DFT results

crystal & symmetry & method & result \\
\hline
cubic MoIrSi & F-43m, cubic & MACE-MPA-0 (machine-learned potential) & unit cell volume (Z = 4) 201.6 Å³ \\
orthorhombic SnSi3O8 & Cmmm, orthorhombic & PBEsol & unit-cell volume 212.8 Å³; number of formula units Z 2 \\